Calculated properties

Hf3GeO8 in I-42m, No. 121 was studied in GGA-PBEsol, where its lowest zone-centre optic mode frequency (negative when imaginary) equals 92.32 cm⁻¹, its mean κ_lat (T = 300 K) equals 3.583 W m-1 K-1, its lattice thermal conductivity perpendicular to the c axis at 300 K equals 3.758 W m-1 K-1, its lattice contribution to the c-axis thermal conductivity at 300 K equals 3.233 W m-1 K-1 and its isotopically pure lattice thermal conductivity κ_pure at 300 K, averaged over x, y and z equals 3.591 W m-1 K-1.
Pb3ZnSe3Te in R3m, No. 160 (at the lattice parameters of Pb3CdSe3Te) was studied in MACE-MPA-0 (machine-learned potential), where its lowest zone-centre optic mode frequency (negative when imaginary) equals -26.78 cm⁻¹.
Sn4CdSeTe4 in R3m, No. 160 (at the lattice parameters of Sn4GeSeTe4) was studied in GGA-PBEsol, where its lowest zone-centre optic mode frequency (negative when imaginary) equals 39.49 cm⁻¹.
Within r²SCAN, Al2NP in P3m1, No. 156 is found to have a lowest zone-centre optic mode frequency (negative when imaginary) of 71.67 cm⁻¹.
Within GGA-PBEsol, Ga4AsPSb2 in I-4, No. 82 (uniaxial [100] strain of +1.5%) is found to have a lowest zone-centre optic mode frequency (negative when imaginary) of 63.35 cm⁻¹.
KCu3O2 in P-3m1, No. 164 was studied in GGA-PBEsol, where its lowest zone-centre optic mode frequency (negative when imaginary) equals 40.69 cm⁻¹, its one-third of the trace of the high-frequency dielectric tensor equals 5.117 and its directionally averaged long-wavelength refractive index equals 2.262.
Ba2Au2Sn in Immm, No. 71 (ε_biax = -3% in the (100) plane) was studied in HSE, where its lowest zone-centre optic mode frequency (negative when imaginary) equals 54.72 cm⁻¹.
Within MACE-MPA-0 (machine-learned potential), Cu2As in Fm-3m is found to have a lowest zone-centre optic mode frequency (negative when imaginary) of 110.7 cm⁻¹.
Within r²SCAN, Hf2MoIn in P4/mmm, No. 123 (at a pressure of 6 GPa) is found to have a lowest zone-centre optic mode frequency (negative when imaginary) of 98.66 cm⁻¹.
Within LDA, AgHg2InS4 in I-42m (+3% uniaxial strain along [001]) is found to have a lowest zone-centre optic mode frequency (negative when imaginary) of 20.79 cm⁻¹.
Within GGA-PBEsol, HfCuSn in P63mc, No. 186 (uniaxial [1-100] strain of -2%) is found to have a lowest zone-centre optic mode frequency (negative when imaginary) of 92.17 cm⁻¹.
TaAu in Cmme was studied in HSE, where its lowest zone-centre optic mode frequency (negative when imaginary) equals 44.50 cm⁻¹.
Pd5Ag3 in Cmmm, No. 65 (uniaxial [010] strain of -0.8%) was studied in GGA-PBEsol, where its lowest zone-centre optic mode frequency (negative when imaginary) equals 92.19 cm⁻¹.
CdZnGaAl2 in I4mm, No. 107 was studied in GGA-PBEsol, where its lowest zone-centre optic mode frequency (negative when imaginary) equals 60.65 cm⁻¹.
Within HSE, Cr3Si-type Mo3Sn (ε_biax = +0.8% in the (110) plane) is found to have a lowest zone-centre optic mode frequency (negative when imaginary) of 103.3 cm⁻¹.
In2PAs in P3m1, No. 156 was studied in r²SCAN, where its lowest zone-centre optic mode frequency (negative when imaginary) equals 38.42 cm⁻¹.